First-principles data

PBEsol+DMFT gives Sn2Au3AgPd6 (Cm, #8) an electronic heat capacity coefficient γ of 8.03 mJ/(mol K²). PBEsol+DMFT gives TiCoGe (P-62m) (-3.6% uniaxial strain along [11-20]) an electronic heat capacity coefficient γ of 7.791 mJ/(mol K²).